DFT results

With dielectric-dependent PBE0, we obtain for Al0.7B0.3N on a GaN substrate (remark: a learned potential made the glass) a calculated band gap of the dielectric of 4.56 eV. Calculations on Si0.7Be0.3O1.7 on a MoS2 monolayer substrate with dielectric-dependent PBE0 (remark: a learned potential made the glass; this method failed its lab check) yield a calculated band gap of the dielectric of 9.046 eV.